When Tl2MnCr2Te6 (C2/m) is calculated with r2SCAN+rVV10, the hull distance is 22 meV per atom, the cohesive energy (E_coh) is 3.19 eV atom⁻¹, the total density of states (TDOS) at EF is 0.36 per eV per atom, the bare Sommerfeld coefficient is 9.3 mJ/(mol K²), the density is 6.83 g cm⁻³ and the E_form (SOC) is -0.385 eV atom⁻¹.
When MgS4Sc3 (I4/mmm) is calculated with r2SCAN, the hull distance is 53 meV per atom, the cohesive energy (E_coh) is 5.16 eV atom⁻¹, the total density of states (TDOS) at EF is 0.36 per eV per atom, the bare Sommerfeld coefficient is 6.72 mJ/(mol K²) and the density is 3.37 g cm⁻³.
When CGaMnTi (P-3m1) is calculated with r2SCAN, the hull distance is 105 meV per atom, the cohesive energy (E_coh) is 5.09 eV atom⁻¹, the total density of states (TDOS) at EF is 0.26 per eV per atom, the bare Sommerfeld coefficient is 2.44 mJ/(mol K²) and the density is 6.11 g cm⁻³.
We ran r2SCAN on La2MnFeSi4 (Amm2) and found that its hull distance is 15 meV per atom, its cohesive energy (E_coh) is 4.91 eV atom⁻¹, its total density of states (TDOS) at EF is 0.42 per eV per atom, its bare Sommerfeld coefficient is 7.92 mJ/(mol K²) and its density is 5.45 g cm⁻³.